First-principles data

Formula; Symmetry; Functional; Result
RbLi₃S₂; P-3m1; r2SCAN+rVV10; "cell volume 113.9 Å³; number of formula units Z 1"
BaLa₂Co; R3m; HSE06; "unit cell volume (hexagonal axes) 453.5 Å³; number of formula units Z 3"
LaScGa₂O₆; I-42m; r2SCAN+rVV10; "unit-cell volume 217.6 Å³; number of atoms in the cell 20; volume per atom 10.88 Å³"
SnPb₂Mg₃Se₆; C2/m; PBE; "cell volume V 603.5 Å³; number of atoms in the cell 24"
TaNi2Ga; P4/mmm; r2SCAN; unit-cell volume (4 atoms) 51.70 Å³
InSnO₃; P-31m; PBEsol+D3; "cell volume V (10 atoms) 172.2 Å³; volume per atom 17.22 Å³"
Ti2Hf3WC3; P3m1; PBEsol; "cell volume 128.6 Å³; number of atoms in the cell 9"
HfSe₅; Cmcm; rev-vdW-DF2; "unit cell volume 621.3 Å³; number of formula units Z 4; volume per atom 25.89 Å³"
AuInSn₂; P-6m2; LDA; "cell volume 199.6 Å³; number of formula units Z 2"
Cs₂SiH₆; Fm-3m; PET-MAD-S 1.6 (machine-learned potential); "conventional cell volume 621.8 Å³; number of formula units Z 4; volume per atom 17.27 Å³"
CdAs₂; I4₁22; LDA; "unit cell volume (12 atoms) 283.9 Å³; volume per atom 23.66 Å³"
Ag₉In₂Bi; P2/m; PBEsol; cell volume V (Z = 1) 220.8 Å³
DyAlO₃ perovskite; -; r2SCAN; "cell volume 202.8 Å³; number of formula units Z 4"
DyAu2Si2; I4/mmm; r2SCAN; "conventional cell volume 182.8 Å³; number of formula units Z 2"
TiRuSi; I4mm; PBEsol; "volume of the conventional unit cell 81.62 Å³; number of atoms in the cell 6"
Th₂S₃; Pnma; AM05; conventional cell volume (Z = 4) 448.4 Å³
Al₃P₂As; Pmn2₁; r2SCAN; "unit cell volume 255.6 Å³; number of formula units Z 2; volume per atom 21.30 Å³"
AgSc4AlSe8; P-42m; MS2; "volume of the conventional unit cell 402.3 Å³; number of atoms in the cell 14; volume per atom 28.73 Å³"
MgZnAl4S8; F-43m; LDA; "unit cell volume 1013 Å³; number of atoms in the cell 56"
C11b Hf₂Cu; -; LAK; "unit-cell volume (6 atoms) 116.6 Å³; volume per atom 19.44 Å³"
ThV₂F₈; P422; r2SCAN+U; cell volume V (11 atoms) 216.7 Å³
CdZr₃N; Cmcm; r2SCAN; "conventional cell volume 367.0 Å³; number of atoms in the cell 20"
rock-salt CdS; -; HISS; unit cell volume (Z = 4) 160.4 Å³
Cs₂NaInP₂; Ibam; r2SCAN+rVV10; "unit cell volume 735.4 Å³; number of formula units Z 4"